r²SCAN run on Hf2ZnGe2 [C2/m] finished: worst-axis ρ0λ = 57.5 ×10⁻¹⁶ Ω m²